First-principles data

| Crystal | Space group | Method | Result |
|---|---|---|---|
| K7In5Sb4O16 | P2 | r²SCAN | cell volume 561.6 Å³; number of atoms in the cell 32 |
| Mn | I-43m | r²SCAN | conventional cell volume 829.4 Å³; number of atoms in the cell 58; volume per atom 14.30 Å³ |